Calculated properties

LiFeIO6 in P312 was studied in r2SCAN meta-GGA, where its volume of the unit cell (Z = 1) equals 99.18 Å³ and its volume per atom equals 11.02 Å³. L10 MnPd in P4/mmm was studied in r2SCAN meta-GGA, where its volume of the unit cell equals 30.02 Å³ and its number of formula units Z equals 1. chalcopyrite CdGeAs2 in I-42d was studied in DFT (PBEsol), where its unit cell volume equals 399.4 Å³ and its number of atoms in the cell equals 16. Within DFT (PBE), Bi3O4Cl in C2/c is found to have a unit cell volume of 636.8 Å³ and a number of atoms in the cell of 32. Na3VS4 in P-43n was studied in r2SCAN+rVV10, where its cell volume V equals 391.4 Å³ and its number of formula units Z equals 2. GeBi2Te4 in C2/m was studied in r2SCAN+rVV10, where its cell volume equals 456.9 Å³, its number of formula units Z equals 2 and its volume per atom equals 32.63 Å³. Pb2MoWO8 in I-4 was studied in r2SCAN meta-GGA, where its unit cell volume (24 atoms) equals 360.2 Å³. Within SevenNet-l3i5 (machine-learned potential), Mn3Co4Sn in P4/mmm is found to have a unit cell volume of 103.8 Å³ and a number of formula units Z of 1. Within r2SCAN meta-GGA, Sr2Pt6GeAs in C2/m is found to have a unit cell volume (Z = 2) of 419.4 Å³. Within PET-OMAD-S (machine-learned potential), GaAl2PSb2 in P3m1 is found to have a unit-cell volume of 154.5 Å³ and a number of atoms in the cell of 6. Sr4Te3S in P2/c was studied in r2SCAN+rVV10, where its unit-cell volume equals 552.2 Å³, its number of formula units Z equals 2 and its volume per atom equals 34.51 Å³. Within PET-MAD-S 1.6 (machine-learned potential), Hf6GaSb2 in P-62m is found to have a conventional cell volume of 189.8 Å³, a number of atoms in the cell of 9 and a volume per atom of 21.09 Å³.